DFT results

Calculations on α-Al(100) on top of orthorhombic tetraindium tritelluride (010) with r2SCAN+rVV10 (remark: this method failed a lab check: work of separation) yield a work of separation (WoS) of 0.39 J m-2.
With r2SCAN shifted to the HSE06 gap, we obtain for tetragonal ordered Ge₀.₅Si₀.₅S₂ (I-4) a refractive index n (λ → ∞) of 2.30, a high-frequency dielectric constant of 5.27, a refractive index n (λ = 589 nm) of 2.39, a birefringence in the long-wavelength limit of 0.066, a 589 nm birefringence of 0.064 and an Abbe number (νd) of 18.
Calculations on Ba4Mn2O7 (Cmce) with r2SCAN+U yield a Pugh ratio (K/G) of 2.01, a P-wave velocity VP of 5.11 km/s, a shear sound velocity of 2.79 km/s, a mean sound speed of 3.11 km/s, a TD of 366 K and a minimum lattice contribution to the thermal conductivity of 0.92 W m-1 K-1.
With r2SCAN+U, we obtain for SrCo(PO4)2 (P-1) a ⟨V_Bader⟩(Sr) of 17.2 Å³, a ⟨V_Bader⟩(Co) of 8.2 Å³, a ⟨V_Bader⟩(P) of 2.9 Å³ and a ⟨V_Bader⟩(O) of 15.9 Å³.